## MoPt2-type Pt2V (#71)
BEEF-vdW results
N(E) within ~0.2 eV of EF: 0.751 states/eV per atom
mean carrier speed at the Fermi energy: 4.314 10⁵ m/s

## Ti3NbCN3 (Pmm2)
AM05 results
N(E) within ~0.2 eV of EF: 0.392 states/eV per atom